formula; symmetry; system; functional; result
Pt₂B; No. 194; -; TPSS; density of states N(E) averaged over approximately E_F ± 0.4 eV 0.523 states/eV per atom
Ca3PdN; Pnma; (001) surface; r²SCAN; work function φ 2.59 eV